DFT-LDA gives CdZnS2 (space group P6_3mc, #186) a unit cell volume of 171.5 Å³ and a number of formula units Z of 2.

GGA-PBEsol gives ordered Cd0.75Zn0.25S0.5Te0.5 (space group R3m, #160) a unit cell volume (hexagonal axes, 24 atoms) of 664.4 Å³.

MACE-MPA-0 (machine-learned potential) gives MnAu6Cd (space group C2/m, #12) a unit-cell volume (16 atoms) of 288.5 Å³ and a volume per atom of 18.03 Å³.

DFT-LDA gives ordered Sn0.75Ge0.25Te2 (space group P2/m, #10) a volume of the conventional unit cell (12 atoms) of 348.2 Å³ and a volume per atom of 29.02 Å³.

EAM (force field) predicts that Fe4CoPt3 (space group I4/mmm, #139) has a cell volume V of 197.8 Å³ and a number of atoms in the cell of 16.

GFN1-xTB (tight binding) predicts that Bi5AsSe3Te3 (space group P3m1, #156) has a unit cell volume of 326.8 Å³ and a number of atoms in the cell of 12.

r²SCAN predicts that Mg5In (space group P4/mmm, #123) has a unit cell volume of 268.4 Å³ and a number of atoms in the cell of 12.

HSE06+D3(BJ) predicts that Cu2Si2S3O3 (space group Pmm2, #25) (remark: doubtful) has a conventional cell volume (Z = 1) of 155.5 Å³ and a volume per atom of 15.55 Å³.

DFT-LDA gives SnZnHg2S4 (space group P-42m, #111) a cell volume V (Z = 1) of 196.8 Å³ and a volume per atom of 24.60 Å³.

r²SCAN predicts that Mg3SSe2 (space group Immm, #71) has a cell volume V of 233.0 Å³, a number of atoms in the cell of 12 and a volume per atom of 19.42 Å³.

TM predicts that W2CuCS2 (space group P3m1, #156) has a cell volume of 84.69 Å³ and a number of atoms in the cell of 6.

SevenNet-l3i5 (machine-learned potential) gives LiBaNb2O6 (space group P4/mmm, #123) a unit-cell volume (Z = 1) of 135.5 Å³.

MACE-MPA-0 (machine-learned potential) predicts that ZrVCuAgGa4 (space group Pmm2, #25) has a volume of the conventional unit cell (8 atoms) of 132.1 Å³ and a volume per atom of 16.52 Å³.

r²SCAN gives Cu6IrO8 (space group P2/m, #10) a unit cell volume of 182.1 Å³ and a number of formula units Z of 1.

HSEsol gives RbNaCdTe2 (space group Cccm, #66) a conventional cell volume (20 atoms) of 700.4 Å³ and a volume per atom of 35.02 Å³.

r²SCAN gives Co3Cu4 (space group R3m, #160) a cell volume (hexagonal axes, Z = 3) of 234.7 Å³.

r²SCAN gives Sr2Ac2Fe4O11 (space group P4/mmm, #123) a volume of the conventional unit cell (19 atoms) of 244.2 Å³.

MACE-MPA-0 (machine-learned potential) predicts that Hf4Ni3 (space group P6/mmm, #191) has a unit cell volume (7 atoms) of 117.3 Å³.

r²SCAN+rVV10 gives K4IBr3 (space group Cmmm) a conventional cell volume (16 atoms) of 591.5 Å³ and a volume per atom of 36.97 Å³.

r²SCAN gives AuSbSe2 (space group R-3m, #166) a conventional cell volume (hexagonal axes) of 365.5 Å³ and a number of formula units Z of 3.

r²SCAN predicts that Be3NbN3 (space group P-3m1, #164) has a conventional cell volume (14 atoms) of 111.0 Å³ and a volume per atom of 7.930 Å³.

r²SCAN gives BaCrFeP2O8 (space group R3, #146) a conventional cell volume (hexagonal axes, 39 atoms) of 472.5 Å³.

r²SCAN+rVV10 gives Sr2CaSnSe4 (space group P2/m) a conventional cell volume (Z = 1) of 228.6 Å³ and a volume per atom of 28.58 Å³.

r²SCAN+rVV10 gives Sc5ZnSb3 (space group P63/mcm) a conventional cell volume (Z = 2) of 381.8 Å³.